Crystal, Space group, Method, Result
PuLa₃Rb₄Se₈, "R-3m, no. 166", r2SCAN+rVV10, energy above hull 1 meV/atom; cohesive energy 4.60 eV/atom; density 5.11 g/cm³; formation energy with spin-orbit coupling -2.014 eV/atom
MgFe₂P₂O₈, "C2/c, no. 15", r2SCAN+U, energy above hull 42 meV/atom; density 3.62 g/cm³
AlZn₂CuS₄, "I-42m, no. 121", r2SCAN, energy above hull 1 meV/atom; cohesive energy 3.76 eV/atom; density 3.83 g/cm³
Ba3Np2VO9, P-3m1, r2SCAN, energy above hull 68 meV/atom; cohesive energy 6.24 eV/atom; density 7.82 g/cm³; formation energy with spin-orbit coupling -3.244 eV/atom
NiCs₂I₄, "Cmmm, no. 65", r2SCAN+U+rVV10, energy above hull 143 meV/atom; formation energy with spin-orbit coupling -0.996 eV/atom
Cu₃TeS₃F, "R3m, no. 160", r2SCAN, energy above hull 91 meV/atom; cohesive energy 3.44 eV/atom; density 4.87 g/cm³; formation energy with spin-orbit coupling -0.473 eV/atom
Na2NpTiS4, P2/m, r2SCAN, energy above hull 45 meV/atom; cohesive energy 4.59 eV/atom; density 4.52 g/cm³; formation energy with spin-orbit coupling -1.708 eV/atom
WNa₃F₇, "Cm, no. 8", r2SCAN+U, energy above hull 0.0 meV/atom; density 4.35 g/cm³